First-principles data

compound & space group & system & method & remark & result \\
\hline
Cu4I3Cl & No. 215 & -1% biaxial strain in the (001) plane & PET-OMAD-S+D3(BJ) (machine-learned potential) & - & energy relative to the unstrained structure 0.690 meV atom⁻¹; mean in-plane normal stress in the tension-positive convention -0.469 GPa \\
LaY2Ru2 & No. 127 & - & r2SCAN & - & color coordinate L* 80; CIE a* 1; CIE b* 0.00; C* value in CIELAB color space 1 \\
orthorhombic RuB2(100)/hexagonal TaSi2(0001) stack & - & - & r2SCAN+rVV10 & - & work of separation W_sep 3.93 J/m^2; closest atomic contact across the interface 2.13 Å; contact potential V_c 0.84 eV \\
Sr2AlSi2O6N & P-421m & - & an estimate of Ce³⁺'s light (r2SCAN+U ΔSCF and a learned potential's force constants) & - & estimated Stokes shift for trivalent cerium 0.12 eV; estimated bandwidth of each component of the Ce³⁺ emission doublet at 300 K 146 meV \\
WFe4Rh & No. 216 & - & r2SCAN & - & W-site μ_spin magnitude (incl. SOC) 0.78 μ_B; Fe-site μ_spin magnitude (incl. SOC) 2.50 μ_B; Rh-site μ_spin magnitude (incl. SOC) 0.46 μ_B; total spin magnetization with SOC 9.12 μB per formula unit \\
Nb3SeS & No. 63 & - & rev-vdW-DF2 & doubtful & ΔE_mix vs. I4/mmm Nb3Se2 and I4/mmm Nb3S2 3.103 meV atom⁻¹ \\
a-Al0.76Zr0.18Si0.06O1.62 & - & - & r2SCAN+rVV10 & a learned potential made the glass & specific heat capacity in the harmonic approximation at 100 K 0.205 J/(g K); specific heat capacity in the harmonic approximation at 150 K 0.352 J/(g K); specific heat capacity in the harmonic approximation at 200 K 0.481 J/(g K); specific heat capacity in the harmonic approximation at 250 K 0.586 J/(g K); specific heat capacity in the harmonic approximation at 300 K 0.668 J/(g K); specific heat capacity in the harmonic approximation at 400 K 0.781 J/(g K) \\
MgZn4SeTe4 & No. 44 & - & LDA & - & hole effective mass (harmonic mean over directions) 0.227 mₑ \\
Ta2NbW3 & No. 65 & - & optB88-vdW & - & electronic density of states near the Fermi level (within about 0.2 eV) 0.718 states/eV per atom \\
Rb2Na3I5 & No. 12 & - & r2SCAN + SOC & - & magnitude of the valence-band spin splitting 0.00 meV; valence-band spin-splitting constant 0.00 eV Å; spin splitting Δ_CB 0.00 meV; conduction band spin splitting parameter α_c 0.00 eV Å \\
(pentafluorophenyl)silver(I) & No. 63 & - & r2SCAN+rVV10 & - & conduction-band effective mass 1.70 mₑ \\
KMnCl3·2H2O & P-1 & - & r2SCAN + SOC & - & magnetization due to electron spin 0.33 T \\
KF·2H2O & No. 26 & Sr substituting for K, in the growth that favours it most & r2SCAN+rVV10 with HSE06 band edges & - & defect formation energy of the +1 charge state for E_F at the valence band edge -3.14 eV; defect formation energy of the -1 charge state for E_F at the valence band edge 8.58 eV \\
matsubaraite (Sr4Ti5Si4O22) & No. 12 & - & r2SCAN & - & static relative permittivity 21 \\
YAg(CO3)2 & No. 15 & - & r2SCAN + SOC & - & magnitude of the valence-band spin splitting 0.00 meV; valence-band spin-splitting constant 0.00 eV Å; spin splitting Δ_CB 0.00 meV; conduction band spin splitting parameter α_c 0.00 eV Å \\
Y4BiTe3 & No. 166 & - & r2SCAN+rVV10 & - & calculated band gap 0.0 eV \\